monoclinic CaHfP2O8 [No. 12] by HSE06 => calculated E_gap 6.22 eV
triclinic TaBi2O5 [No. 2] by r2SCAN+rVV10 => calculated E_gap 0.00 eV
(001) triclinic VZnO3 surface [No. 2], 5.0 Å thick film by HSE06 => calculated E_gap 3.15 eV
trigonal TiSTe [No. 156] by r2SCAN+rVV10 => calculated E_gap 0.00 eV